DFT results

Ca2CoFe7O24Sr6 (Cmm2, #35) by r2SCAN+U => states at the Fermi level per eV per atom of its element (Sr 4d) 0.002, states at the Fermi level per eV per atom of its element (Ca 3d) 0.001, states at the Fermi level per eV per atom of its element (Co 3d) 0.10, states at the Fermi level per eV per atom of its element (Fe 3d) 0.11, states at the Fermi level per eV per atom of its element (O 2p) 0.12
NbW3Mo2 (Imma) by r²SCAN => shear modulus 129 GPa, Young's modulus 336 GPa, Poisson ratio 0.30, density 14.4 g/cm³, hydrostatic bulk modulus 279 GPa, universal anisotropy index 0.15
BeCd2O3 (Cmc2_1, #36), Y at the Cd position (Y_Cd), under the most favorable growth conditions for the defect by r2SCAN with HSE06 band edges (remark: further charges may be stable) => formation energy with Fermi level at valence band top (charge +1) -1.93 eV, formation energy with Fermi level at valence band top (charge 0) 0.19 eV
FeH5Pu (Immm, #71) by r²SCAN => net magnetic moment 0.63 μB/atom